Computed values

stillwellite-type LaSiBO5 in P3_1, trigonal, phosphorus substituting for silicon / HSE06 / (+/-) thermodynamic transition level above the valence band edge: 4.87 eV / (+/-) thermodynamic transition level below the conduction band edge: 2.30 eV / (-/3-) thermodynamic transition level above the valence band edge: 5.93 eV / (-/3-) thermodynamic transition level below the conduction band edge: 1.25 eV
anatase TiO2 in I4_1/amd, tetragonal, oxygen vacancy / r²SCAN with HSE06 band edges (remark: further charges may be stable) / (2+/0) thermodynamic transition level above the valence band edge: 3.58 eV / (2+/0) thermodynamic transition level below the conduction band edge: 0.06 eV